Ag3PS4 (I-42m)
functional: DFT (r2SCAN)
unit cell volume: 347.4 Å³
number of atoms in the cell: 16

monoclinic Bi3GaS3TeSe2 (Pm, No. 6)
functional: r2SCAN+rVV10
unit cell volume: 281.0 Å³
number of formula units Z: 1
volume per atom: 28.10 Å³

Ru4Co3Ni (P4/mmm)
functional: DFT (PBE)
unit cell volume: 100.0 Å³
number of atoms in the cell: 8

tetragonal RbYV2O6 (P4/mmm, No. 123)
functional: DFT (PBE)
unit cell volume (10 atoms): 114.4 Å³

trigonal Ga2AlP3 (P3m1, No. 156)
functional: DFT (r2SCAN)
unit cell volume: 121.9 Å³
number of atoms in the cell: 6

orthorhombic Na5BiUO8 (Pmmm, No. 47)
functional: DFT (r2SCAN)
unit cell volume (Z = 1): 216.6 Å³
volume per atom: 14.44 Å³

CuO (P42/mmc)
functional: DFT (PBE)
unit cell volume: 44.79 Å³
number of atoms in the cell: 4
volume per atom: 11.20 Å³

tetragonal Lu2Co2O3Se2 (I4/mmm, No. 139)
functional: DFT (r2SCAN)
remark: not the ground state; doubtful
unit cell volume: 273.8 Å³
number of formula units Z: 2

magnetite (ferrosoferric oxide) (Fd-3m, No. 227)
functional: hybrid DFT (HSE06)
unit cell volume: 604.6 Å³
number of atoms in the cell: 56

orthorhombic CdMg3S3Se (Amm2, No. 38)
functional: LAK
unit cell volume: 392.2 Å³
number of formula units Z: 2

orthorhombic SnSc2Te4 (F222, No. 22)
functional: DFT (r2SCAN)
unit cell volume (Z = 4): 875.1 Å³

cubic K3ReH6 (Fm-3m, No. 225)
functional: r2SCAN+rVV10
unit cell volume: 610.8 Å³
number of atoms in the cell: 40
volume per atom: 15.27 Å³

Rb3Sn2I5Cl2 (I4/mmm)
functional: r2SCAN+rVV10
unit cell volume (24 atoms): 1085 Å³

post-perovskite calcium iridate
functional: SevenNet-l3i5 (machine-learned potential)
unit cell volume: 233.4 Å³
number of formula units Z: 4

tetragonal PaCuC2 (P4/nmm, No. 129)
functional: DFT (r2SCAN)
unit cell volume (8 atoms): 95.28 Å³

orthorhombic PbYAgS2Se (Cmcm, No. 63)
functional: DFT (r2SCAN)
unit cell volume (24 atoms): 578.8 Å³

orthorhombic MoPdB2 (Pnma, No. 62)
functional: DFT (r2SCAN)
unit cell volume (Z = 4): 170.8 Å³

orthorhombic pentasodium aluminate (Pmmn, No. 59)
functional: DFT (r2SCAN)
unit cell volume: 271.2 Å³
number of atoms in the cell: 20

trigonal KIrTe2 (P-3m1, No. 164)
functional: hybrid DFT (HSE06)
unit cell volume (Z = 1): 112.3 Å³

trigonal Cs2LiInF6 (P-3m1, No. 164)
functional: DFT (r2SCAN)
unit cell volume (Z = 1): 183.7 Å³

orthorhombic Pb2ZrGeO6 (Amm2, No. 38)
functional: PET-MAD-S 1.6 (machine-learned potential)
unit cell volume: 273.6 Å³
number of atoms in the cell: 20

orthorhombic ordered W0.5Mo0.5 (Imma, No. 74)
functional: DFT (PBE)
unit cell volume: 127.8 Å³
number of atoms in the cell: 8

CuH2 (P42/mnm)
functional: PET-MAD-S 1.6 (machine-learned potential)
unit cell volume (Z = 2): 42.31 Å³
volume per atom: 7.053 Å³

orthorhombic HfPtGe (Pnma, No. 62)
functional: DFT (r2SCAN)
unit cell volume (Z = 4): 201.5 Å³